First-principles data

Y2Pd6B (#225)
functional: r2SCAN meta-GGA
field gradient Vzz (Y): 0.00 ×10²¹ V/m²
field gradient Vzz (Pd): -7.14 ×10²¹ V/m²
field gradient's asymmetry (Pd): 0.00
quadrupole coupling size (Pd): 114 MHz
highest NQR line (Pd): 34.2 MHz
field gradient Vzz (B): 0.00 ×10²¹ V/m²

NaLi2PBr6 (#148)
functional: PET-OMat-S (machine-learned potential)
lowest optical phonon at the zone centre (negative if imaginary): 68.28 cm⁻¹

BaLu2O4 (#227), temperature: 300 K
functional: r2SCAN meta-GGA
frequency below which heat is carried (50%): 42 cm-1
frequency below which heat is carried (90%): 116 cm-1

BaBi2O6 (#162), O vacancy
functional: HSE06 hybrid DFT
transition level above valence band (+2/+1): 1.84 eV
transition level below conduction band (+2/+1): 0.98 eV
transition level above valence band (+1/0): 2.14 eV
transition level below conduction band (+1/0): 0.68 eV
transition level above valence band (0/-1): 2.61 eV
transition level below conduction band (0/-1): 0.21 eV

C20H16Br2 (#2)
functional: r2SCAN+rVV10
elastic constant (C44): 6.1 GPa
elastic constant (C55): 4.3 GPa
elastic constant (C66): 7.3 GPa
elastic constant (C14): 1.8 GPa
elastic constant (C15): -1.1 GPa
elastic constant (C16): -1.2 GPa

Ti4Pd4AgAu3 (Imm2)
functional: PET-OMat-S (machine-learned potential)
formation energy: -0.5 eV per atom

TlSbO4 (#15)
functional: r2SCAN meta-GGA
volume: 13 Å³ per atom

Ca2LaScSe4 (#10)
functional: r2SCAN+rVV10
mean interband ε2 from 800 to 2500 nm: 3.6

ordered Cd0.75Hg0.25S0.75Te0.25 (#160)
functional: vdW-DF
lowest optical phonon at the zone centre (negative if imaginary): 19.85 cm⁻¹

ZrCo2Ni (#123)
functional: r2SCAN + SOC
magnetic anisotropy constant: 1.32 MJ/m³
magnetic anisotropy energy: 0.22 meV per magnetic atom
magnetic anisotropy field: 8.2 T
magnetic hardness parameter: 3.19
bound on the energy product: 33 kJ/m³
spin magnetisation: 0.40 T

CaPt2AlSn (P4/nmm)
functional: r2SCAN meta-GGA
nearest neighbours (Pt–Al): 2.53 Å
nearest neighbours (Pt–Sn): 2.66 Å
nearest neighbours (Ca–Pt): 3.25 Å

RbMnZnH6 (#187)
functional: r2SCAN meta-GGA
magnetic moment: 0.0 μB per atom

Ba2Cu12Zn5 (R-3m)
functional: r2SCAN meta-GGA
resistivity times mean free path along worst axis: 14.5 ×10⁻¹⁶ Ω m²

Cu2Ta4O11 (#15)
functional: r2SCAN shifted to the HSE06 gap
refractive index at 589 nm (along b): 2.33
refractive index at 589 nm (along a): 2.33
refractive index at 589 nm (perpendicular to the ab plane): 2.49

melt-quenched amorphous Te0.66Ge0.18Ga0.16
functional: r2SCAN+rVV10
remark: a learned potential made the glass; this method failed its lab check; its conductivities tend to be low
Allen-Feldman thermal conductivity (600 K): 0.136 W/(m K)

hcp Os(0001) on an orthorhombic Hf3AlN(001) substrate
functional: r2SCAN+rVV10
work of separation: 4.78 J/m²
shortest distance across: 2.46 Å
contact potential: 1.23 eV